{"compound": "WBSe3", "space_group": "P-3m1", "system": "(0001) face", "method": "r2SCAN+rVV10", "surface ionization energy [eV]": 5.12}